DFT results

ordered Cd0.25Mg0.25Hg0.5S0.25Te0.75 [Amm2] | PBE | conventional cell volume (32 atoms) 1066 Å³
Hg2NCl [P63/mmc] | HSE06 | conventional cell volume (Z = 4) 424.9 Å³
HoPtAs [P6_3/mmc] | rev-vdW-DF2 | conventional cell volume 236.5 Å³ | number of atoms in the cell 12 | volume per atom 19.71 Å³
ordered Sn0.5Ge0.125Si0.375 [R3m] | PBEsol | conventional cell volume (hexagonal axes, 24 atoms) 652.5 Å³ | volume per atom 27.19 Å³
YBrCl2 [P1] | HSE06+D3 | conventional cell volume 266.0 Å³ | number of formula units Z 2
Mo3TaSe4Te4 [Pm] | rev-vdW-DF2 | conventional cell volume (12 atoms) 280.9 Å³
Ni2Be3Si [P3m1] | r2SCAN | conventional cell volume (6 atoms) 55.44 Å³
hcp lutetium | PBEsol | conventional cell volume 55.05 Å³ | number of atoms in the cell 2 | volume per atom 27.52 Å³
MgSn3S2Se2 [R-3m] | PET-OMAD-S (machine-learned potential) | conventional cell volume (hexagonal axes, 24 atoms) 561.5 Å³ | volume per atom 23.40 Å³
Sn [Pm-3m] | LDA | conventional cell volume 26.99 Å³ | number of atoms in the cell 1
SrCd2Ga2 [I4/mmm] | MACE-MPA-0 (machine-learned potential) | conventional cell volume (Z = 2) 243.5 Å³
V7Ge [Pm-3] | OFR2 | conventional cell volume (Z = 1) 105.4 Å³
BaPtZn2Si [I4mm] | HSE06 | conventional cell volume 208.9 Å³ | number of formula units Z 2
MgZn4O5 [I-4] | r2SCAN | conventional cell volume 236.0 Å³ | number of formula units Z 2
MgZr8Al2Pb4N4 [Pm] | PBEsol | conventional cell volume (Z = 1) 358.3 Å³
Sr2CdCl6 [P2_1/c] | r2SCAN+rVV10 | conventional cell volume (18 atoms) 463.9 Å³ | volume per atom 25.77 Å³
GeGa3SbS7 [P3m1] | rVV10 | conventional cell volume 251.1 Å³ | number of formula units Z 1
Cr3Mn3Ga2C2 [R-3m] | PBE | conventional cell volume (hexagonal axes) 344.1 Å³ | number of atoms in the cell 30
Ag2Al [C2/c] | PBEsol | conventional cell volume (12 atoms) 193.4 Å³ | volume per atom 16.12 Å³
Ta2RuCu [I4/mmm] | PBEsol | conventional cell volume (8 atoms) 119.6 Å³
cadmium diarsenide (CdAs2) [I4_122] | r2SCAN | conventional cell volume 305.5 Å³ | number of formula units Z 4
K2Pd3O4 [R-3m] | PBEsol | conventional cell volume (hexagonal axes) 475.7 Å³ | number of formula units Z 3
chalcopyrite zinc tin arsenide [I-42d] | PBEsol | conventional cell volume 400.2 Å³ | number of formula units Z 4
inverse perovskite Ba3PbO | r2SCAN+rVV10 | conventional cell volume 162.2 Å³ | number of atoms in the cell 5 | volume per atom 32.43 Å³